Computed values

Q: What does PBEsol give for CuAlSTe (I2<sub>1</sub>2<sub>1</sub>2<sub>1</sub>, #24)?
A: The volume of the unit cell (16 atoms) is 354.8 Å³ and the volume per atom is 22.18 Å³.

Task: estimate the BLYP result for CuBC<sub>4</sub>N<sub>4</sub> (copper(I) tetracyanoborate) (P-43m, #215).
Answer: unit cell volume (Z = 1) 164.6 Å³

Task: estimate the r²SCAN result for the Ni-Pd-Cu compound NiPd<sub>2</sub>Cu<sub>3</sub> (P-1, #2).
Answer: unit cell volume 150.8 Å³ and number of formula units Z 2

Q: What does r²SCAN give for molybdenum vanadium germanide (MoV<sub>2</sub>Ge) (Ama2, #40)?
A: The cell volume V is 221.8 Å³, the number of formula units Z is 4 and the volume per atom is 13.86 Å³.

Q: What does HISS give for ScSeO (Cmce, #64)?
A: The conventional cell volume is 368.2 Å³ and the number of atoms in the cell is 24.

Task: estimate the PET-MAD-S 1.6+D3(BJ) (machine-learned potential) result for monoclinic GePbN2O (Cm).
Answer: unit-cell volume (10 atoms) 167.1 Å³

Q: What does LAK give for SrMg<sub>3</sub>Be<sub>4</sub>Si<sub>8</sub>P<sub>16</sub> (P-4, #81)?
A: The unit cell volume (32 atoms) is 627.2 Å³ and the volume per atom is 19.60 Å³.

Q: What does PET-OMat-S (machine-learned potential) give for zinc bismuth oxide (ZnBi<sub>2</sub>O<sub>6</sub>) (P4<sub>2</sub>/mnm, #136)?
A: The unit cell volume is 244.2 Å³ and the number of atoms in the cell is 18.

Q: What does revPBE give for tantalum niobium sulfide (Ta<sub>3</sub>NbS<sub>10</sub>) (Pmm2, #25)?
A: The volume of the unit cell is 348.5 Å³ and the number of formula units Z is 1.

Q: What does r²SCAN give for calcium magnesium carbide (Ca<sub>3</sub>MgC<sub>6</sub>) (Pm, #6)?
A: The unit cell volume (10 atoms) is 157.5 Å³ and the volume per atom is 15.75 Å³.

Task: estimate the PBEsol result for calcium bismuth hafnium oxide (CaBi<sub>2</sub>HfO<sub>6</sub>) (R3, #146).
Answer: unit-cell volume (hexagonal axes, 30 atoms) 439.0 Å³

Task: estimate the MACE-MPA-0 (machine-learned potential) result for Ba<sub>2</sub>GeSi (Amm2, #38).
Answer: unit cell volume 260.7 Å³, number of formula units Z 2 and volume per atom 32.59 Å³